With r²SCAN, we obtain for V₆AlGa (space group No. 200) a DOS near E_F (about ±0.2 eV) of 1.735 states/eV per atom.